{"compound": "triclinic K2Co(NO2)2Cl2", "space_group": "P-1", "method": "r²SCAN+U", "potassium 3p occupation number per atom": 6.0, "centre of gravity of the occupied K 3p states with respect to the top of the valence band [eV]": -12.36, "cobalt 3d occupation number per atom": 7.2, "centre of gravity of the occupied Co 3d states with respect to the top of the valence band [eV]": -3.14, "nitrogen 2p occupation number per atom": 2.5, "centre of gravity of the occupied N 2p states with respect to the top of the valence band [eV]": -7.17}
{"compound": "monoclinic NaGd3Ti2Sb2O14", "space_group": "C2/m", "method": "r2SCAN meta-GGA", "n-type DOS effective mass [m_0]": 1.8, "effective density of states in the conduction band at 300 K [per cm³]": 6.3e+19, "splitting between the lowest CB and the next like-spin CB [eV]": 0.25, "spin splitting between the conduction band edges [eV]": 0.00, "hole mass [m_0]": 1.7, "m_h* (DOS) [m_0]": 2.0}
{"compound": "trigonal Ra3Cm2MoO9", "space_group": "P-3m1", "method": "r2SCAN meta-GGA", "formation energy from the elements [eV atom⁻¹]": -2.98}
{"compound": "Gd2H2IBr3", "space_group": "P3m1", "method": "r²SCAN+rVV10 shifted to the HSE06 gap", "direct absorption onset at α = 1 μm⁻¹ [eV]": 4.38, "computed optical absorption onset relative to E_g [eV]": 0.23, "direct absorption onset at α = 10 μm⁻¹ [eV]": 5.02, "α_dir(589 nm) [per μm]": 0.00, "maximum theoretical PV efficiency for a 0.5-micrometer-thick absorber (direct absorption only) [%]": 0.0}
{"compound": "Ca3Au2Si4", "space_group": "C2/m", "method": "r2SCAN meta-GGA", "imaginary part of the dielectric constant due to interband transitions at 0.5 eV": 25, "imaginary part of the dielectric constant due to interband transitions at 0.75 eV": 22, "imaginary part of the dielectric constant due to interband transitions at 1 eV": 15, "imaginary part of the dielectric constant due to interband transitions at 1.25 eV": 11, "imaginary part of the dielectric constant due to interband transitions at 1.5 eV": 7.8, "imaginary part of the dielectric constant due to interband transitions at 2 eV": 13}
{"compound": "trigonal Co2Pt3", "space_group": "P-3m1", "method": "r2SCAN meta-GGA", "maximum atomic magnetic moment μ_max [μ_B]": 2.15, "magnetization [T]": 0.00, "unsigned degree of spin polarisation at E_F [%]": 0.00, "ferromagnetic stabilization energy relative to the lowest competing magnetic order [meV per magnetic atom]": -9}
{"compound": "KNiH3", "space_group": "P63/mmc", "method": "r2SCAN meta-GGA", "formation energy from the elements [eV atom⁻¹]": -0.27}
{"compound": "c-Zr3N4", "space_group": "I-43d", "system": "(001) in-plane biaxial strain of -1%", "method": "HSE06 hybrid DFT", "remark": "without LO-TO splitting", "maximum zone-center phonon frequency (no LO-TO splitting) [cm-1]": 695}